Computed values

| formula | symmetry | method | result |
|---|---|---|---|
| VWCo₆ intermetallic | P6̄m2 | r²SCAN + spin-orbit coupling | orbital moment μ_L of V for spins parallel to the c axis -0.013 Bohr magnetons; orbital moment per V atom (M ∥ a) -0.011 Bohr magnetons |
| C₁₂H₃₂CuLi₂O₁₈ | P1 | r²SCAN + spin-orbit coupling | Cu orbital moment for magnetization along [1 0.99 −0.82] 0.023 Bohr magnetons; Cu orbital moment for magnetization along [−0.89 1 0.13] 0.025 Bohr magnetons |
| VMn | Pm-3m | r²SCAN + spin-orbit coupling | orbital moment per V atom (M ∥ a) -0.024 Bohr magnetons; orbital moment per Mn atom (M ∥ a) 0.006 Bohr magnetons |
| FeRh4CuAl2 | P4/mmm | r²SCAN + spin-orbit coupling | orbital moment μ_L of Cu for spins parallel to the c axis 0.000 Bohr magnetons; orbital moment per Cu atom (M ∥ a) -0.003 Bohr magnetons |
| Ni₂RhSe₄ (nickel rhodium selenide) | Imma | r²SCAN + spin-orbit coupling | orbital moment μ_L of Rh for spins parallel to the c axis 0.003 Bohr magnetons; orbital moment per Rh atom (M ∥ a) 0.005 Bohr magnetons |
| Hf₃Fe₇Co₂ intermetallic | R3̄m | r²SCAN + spin-orbit coupling | orbital moment μ_L of Co for spins parallel to the c axis 0.142 Bohr magnetons; orbital moment per Co atom (M ∥ a) 0.089 Bohr magnetons |
| Mn₂Ni intermetallic | I4₁/amd | r²SCAN + spin-orbit coupling | orbital moment μ_L of Ni for spins parallel to the c axis 0.009 Bohr magnetons; orbital moment per Ni atom (M ∥ a) 0.010 Bohr magnetons |
| NiPd₄Au₃ intermetallic | I4/mmm | r²SCAN + spin-orbit coupling | orbital moment per Pd atom (M ∥ a) 0.013 Bohr magnetons |
| CrCo7 | P-6m2 | r²SCAN + spin-orbit coupling | orbital moment μ_L of Cr for spins parallel to the c axis -0.006 Bohr magnetons |
| TiNbMnRh | P4mm | r²SCAN + spin-orbit coupling | orbital moment per Rh atom (M ∥ a) 0.008 Bohr magnetons |
| VRh3In2 | P4/mmm | r²SCAN + spin-orbit coupling | orbital moment μ_L of V for spins parallel to the c axis 0.012 Bohr magnetons |
| Na₄Bi₃VSe₈ (sodium bismuth vanadium selenide) | R3̄m | r²SCAN + spin-orbit coupling | Bi orbital moment for magnetization along [0.50 1 0.17] -0.003 Bohr magnetons; V orbital moment for magnetization along [0.50 1 0.17] -0.037 Bohr magnetons; Bi orbital moment for magnetization along [0.50 1 −0.69] -0.004 Bohr magnetons; V orbital moment for magnetization along [0.50 1 −0.69] -0.047 Bohr magnetons |